Calculated properties

Ba₂MnIrO₆ (Fm-3m) / r2SCAN+U / energy above hull: 21 meV/atom / density: 7.55 g/cm³ / formation energy with spin-orbit coupling: -2.213 eV/atom
PbTc(PO₄)₂ (C2/m) / r²SCAN / energy above hull: 0.0 meV/atom / cohesive energy: 5.31 eV/atom / density: 5.17 g/cm³ / formation energy with spin-orbit coupling: -2.062 eV/atom
RbKAu₂F₈ (I-4) / r²SCAN / energy above hull: 27 meV/atom / cohesive energy: 3.22 eV/atom / density: 5.55 g/cm³ / formation energy with spin-orbit coupling: -1.952 eV/atom
CsDy(SO4)2 (P-3) / r²SCAN (remark: 4f levels left out) / energy above hull: 0.0 meV/atom / density: 3.78 g/cm³
DyY₃V₄O₁₆ (C222) / r²SCAN / energy above hull: 0.0 meV/atom / density: 4.63 g/cm³
KLiTcCl6 (P-31c) / r2SCAN+rVV10 / energy above hull: 40 meV/atom / cohesive energy: 3.49 eV/atom / density: 2.51 g/cm³
Cs₂Ni₃PuF₁₂ (C2/m) / r2SCAN+U / energy above hull: 39 meV/atom / density: 5.10 g/cm³
Ba₃ZnPu₂O₉ (P-3m1) / r2SCAN+U / energy above hull: 7 meV/atom / density: 7.99 g/cm³
LiBaLuO3 (Cmcm) / r²SCAN / energy above hull: 0.0 meV/atom / cohesive energy: 5.81 eV/atom / density: 7.22 g/cm³
CdRhIO₆ (P-31c) / r²SCAN / energy above hull: 6 meV/atom / cohesive energy: 3.53 eV/atom / density: 6.52 g/cm³ / formation energy with spin-orbit coupling: -0.760 eV/atom
RbNaFeBr₄ (P2₁) / r2SCAN+U+rVV10 / energy above hull: 50 meV/atom / density: 3.66 g/cm³
Ba₂Cu₄USe₆ (P2₁/c) / r²SCAN / energy above hull: 0.0 meV/atom / cohesive energy: 4.34 eV/atom / density: 6.69 g/cm³ / formation energy with spin-orbit coupling: -1.243 eV/atom
Ca₂Cr₂O₇ (C2/m) / r2SCAN+U / energy above hull: 91 meV/atom / density: 3.08 g/cm³
K₂S₅ (P2₁2₁2₁) / r2SCAN+rVV10 / energy above hull: 0.0 meV/atom / cohesive energy: 3.18 eV/atom / density: 2.23 g/cm³; vs observed: density = 2.13 g/cm³
La₃FeGaS₇ (P6₃) / r²SCAN / energy above hull: 0.0 meV/atom / cohesive energy: 5.20 eV/atom / density: 4.64 g/cm³
Cs5FeO4 (P21/c) / r2SCAN+U+rVV10 / energy above hull: 0.0 meV/atom / density: 5.08 g/cm³
Sr3SbBr3 (Pm-3m) / r2SCAN+rVV10 / energy above hull: 17 meV/atom / cohesive energy: 3.89 eV/atom / density: 3.98 g/cm³ / formation energy with spin-orbit coupling: -2.017 eV/atom
Li3FeRhO5 (P-1) / r2SCAN+U / energy above hull: 13 meV/atom / density: 4.78 g/cm³
RbLaVS₄ (P-1) / r2SCAN+rVV10 / energy above hull: 62 meV/atom / cohesive energy: 4.88 eV/atom / density: 3.52 g/cm³
Sr₃Bi₂ (I-42d) / r2SCAN+rVV10 / energy above hull: 16 meV/atom / cohesive energy: 3.28 eV/atom / density: 5.74 g/cm³ / formation energy with spin-orbit coupling: -1.082 eV/atom
Na₄CdPt₃O₈ (C2/m) / r²SCAN / energy above hull: 56 meV/atom / cohesive energy: 4.01 eV/atom / density: 7.80 g/cm³ / formation energy with spin-orbit coupling: -1.193 eV/atom
CsCo₂PaO₆ (Cmcm) / r2SCAN+U / energy above hull: 123 meV/atom / density: 5.36 g/cm³ / formation energy with spin-orbit coupling: -2.199 eV/atom
BaHfS₃ (R-3) / r2SCAN+rVV10 / energy above hull: 88 meV/atom / cohesive energy: 5.70 eV/atom / density: 5.19 g/cm³ / formation energy with spin-orbit coupling: -2.074 eV/atom
CuHgMnSnSe₄ (I-4) / r2SCAN+rVV10 / energy above hull: 90 meV/atom / cohesive energy: 3.22 eV/atom / density: 5.99 g/cm³ / formation energy with spin-orbit coupling: -0.397 eV/atom
Ca₉CdO₁₀ (C2/m) / r²SCAN / energy above hull: 0.0 meV/atom / cohesive energy: 5.44 eV/atom / density: 3.84 g/cm³
ScVO₃ (R-3) / r2SCAN+U / energy above hull: 46 meV/atom / density: 4.37 g/cm³
LiBNH5 (Pbca) / r2SCAN+rVV10 / energy above hull: 35 meV/atom / cohesive energy: 3.50 eV/atom / density: 1.05 g/cm³
Cs₃Cd₂GeCl₉ (P-3m1) / r2SCAN+rVV10 / energy above hull: 8 meV/atom / cohesive energy: 3.16 eV/atom / density: 3.93 g/cm³
RbPO₂F₂ (Pnma) / r²SCAN / energy above hull: 0.0 meV/atom / cohesive energy: 4.64 eV/atom / density: 3.08 g/cm³
K₂NaSb (P6₃/mmc) / r2SCAN+rVV10 / energy above hull: 0.0 meV/atom / cohesive energy: 2.02 eV/atom / density: 2.51 g/cm³ / formation energy with spin-orbit coupling: -0.582 eV/atom
anti-bixbyite Be₃N₂ / r²SCAN / energy above hull: 0.0 meV/atom / cohesive energy: 5.41 eV/atom / density: 2.74 g/cm³; vs observed: density = 2.71 g/cm³ (α, cubic, theoretical)
Mn₂AlO₄ (Pnma) / r2SCAN+U / energy above hull: 95 meV/atom / density: 4.25 g/cm³